{"formula": "MgAu₂Sb", "sg": "P4/mmm, #123", "xc": "DFT-r2SCAN", "average interband dielectric loss factor ε″ over the 800–2500 nm band": 23}